Simulation summary

Formula; Symmetry; Method; Result
La3FeGaS7; P63; r²SCAN; "Vzz at the Ga nucleus -0.97 ×10²¹ V/m²; EFG asymmetry parameter η at the Ga site 0.24; modulus of the gallium nuclear quadrupole coupling e²Qq/h 4.00 MHz; frequency of the uppermost Ga NQR line 2.02 MHz"
C6H11NO2; #2; r2SCAN+rVV10; "Vzz at the N nucleus 2.71 ×10²¹ V/m²; EFG asymmetry parameter η at the N site 0.23; modulus of the nitrogen nuclear quadrupole coupling e²Qq/h 1.34 MHz; frequency of the uppermost N NQR line 1.08 MHz"
Sr3BiSe4; I4/mmm; r2SCAN+rVV10; "Vzz at the Bi nucleus 95.8 ×10²¹ V/m²; EFG asymmetry parameter η at the Bi site 0.00; modulus of the bismuth nuclear quadrupole coupling e²Qq/h 977 MHz; frequency of the uppermost Bi NQR line 163 MHz"
Al5Fe2Ta; #139; r²SCAN; "Vzz at the Ta nucleus -10.3 ×10²¹ V/m²; EFG asymmetry parameter η at the Ta site 0.67; modulus of the tantalum nuclear quadrupole coupling e²Qq/h 786 MHz; frequency of the uppermost Ta NQR line 160 MHz; Vzz at the Fe nucleus -1.56 ×10²¹ V/m²; EFG asymmetry parameter η at the Fe site 0.03"
Ir7Mn4Ge6; #229; r²SCAN; "Vzz at the Mn nucleus 6.98 ×10²¹ V/m²; EFG asymmetry parameter η at the Mn site 0.00; modulus of the manganese nuclear quadrupole coupling e²Qq/h 55.7 MHz; frequency of the uppermost Mn NQR line 16.7 MHz; Vzz at the Ge nucleus -8.41 ×10²¹ V/m²; EFG asymmetry parameter η at the Ge site 0.00"
Y8IrGa2; C2/m; r²SCAN; "Vzz at the Ga nucleus 3.91 ×10²¹ V/m²; EFG asymmetry parameter η at the Ga site 0.17; modulus of the gallium nuclear quadrupole coupling e²Qq/h 16.2 MHz; frequency of the uppermost Ga NQR line 8.12 MHz"
PdY6Te2; #189; r2SCAN+rVV10; "Vzz at the Pd nucleus 15.2 ×10²¹ V/m²; EFG asymmetry parameter η at the Pd site 0.01; modulus of the palladium nuclear quadrupole coupling e²Qq/h 243 MHz; frequency of the uppermost Pd NQR line 72.9 MHz; Vzz at the Te nucleus -9.54 ×10²¹ V/m²; EFG asymmetry parameter η at the Te site 0.10"
Sc2WC3; Pbam; r²SCAN; "Vzz at the W nucleus 29.1 ×10²¹ V/m²; EFG asymmetry parameter η at the W site 0.17"
Au2PdO4; #130; r²SCAN; "Vzz at the O nucleus -17.3 ×10²¹ V/m²; EFG asymmetry parameter η at the O site 0.25; modulus of the oxygen nuclear quadrupole coupling e²Qq/h 10.7 MHz; frequency of the uppermost O NQR line 3.17 MHz"
FeMg3O4; #69; r2SCAN+U; "Vzz at the Fe nucleus 19.1 ×10²¹ V/m²; EFG asymmetry parameter η at the Fe site 0.21"
elpasolite InNaK2F6; -; r²SCAN; "Vzz at the K nucleus 0.00 ×10²¹ V/m²; Vzz at the Na nucleus 0.00 ×10²¹ V/m²; Vzz at the In nucleus 0.00 ×10²¹ V/m²; Vzz at the F nucleus 6.29 ×10²¹ V/m²; EFG asymmetry parameter η at the F site 0.00"
FrGdO2; P63/mmc; r²SCAN; "Vzz at the Fr nucleus -53.0 ×10²¹ V/m²; EFG asymmetry parameter η at the Fr site 0.00; Vzz at the Gd nucleus 22.7 ×10²¹ V/m²; EFG asymmetry parameter η at the Gd site 0.00; modulus of the gadolinium nuclear quadrupole coupling e²Qq/h 697 MHz; frequency of the uppermost Gd NQR line 349 MHz"